DFT results

Calculations on InAlPAs (R3m, no. 160) with PET-MAD-S 1.6 (machine-learned potential) yield a cell volume V (hexagonal axes, 12 atoms) of 291.5 Å³.
With GGA-PBE, we obtain for Fe₈SeSTe₆ (Amm2, no. 38) a volume of the unit cell (32 atoms) of 726.3 Å³ and a volume per atom of 22.70 Å³.
Calculations on ScGaSb₂ (P3m1, no. 156) with PW91 yield a unit cell volume (8 atoms) of 266.3 Å³ and a volume per atom of 33.28 Å³.
Calculations on TiNiGeSi (Pmn2₁, no. 31) with SevenNet-0 (machine-learned potential) yield a unit-cell volume (Z = 2) of 111.8 Å³.
With GGA-PBEsol, we obtain for Hf₃Zr₃PtCu (R3, no. 146) a unit cell volume (hexagonal axes) of 460.7 Å³, a number of atoms in the cell of 24 and a volume per atom of 19.20 Å³.
With GGA-PBE, we obtain for YRhTe (F4̄3m, no. 216) a unit-cell volume (Z = 4) of 278.6 Å³.
With PET-MAD-S 1.6 (machine-learned potential), we obtain for Mg₄S₃Te (Cm, no. 8) a unit cell volume (16 atoms) of 402.4 Å³ and a volume per atom of 25.15 Å³.
Calculations on Cd₂ZnSeSTe (C2, no. 5) with r²SCAN yield a volume of the conventional unit cell (24 atoms) of 659.5 Å³.
With GGA-PBEsol, we obtain for Ta₂WAl (Fm3̄m, no. 225) a unit cell volume (Z = 4) of 264.2 Å³ and a volume per atom of 16.52 Å³.
With r²SCAN, we obtain for ScIrZn₂ (Pmmn, no. 59) a unit cell volume (8 atoms) of 122.0 Å³ and a volume per atom of 15.25 Å³.
Calculations on TaWCo₆ (I4mm, no. 107) with GAM yield a unit cell volume (Z = 2) of 188.1 Å³.
With r²SCAN, we obtain for Y₃SiC (Cmcm, no. 63) a volume of the unit cell (Z = 4) of 440.2 Å³ and a volume per atom of 22.01 Å³.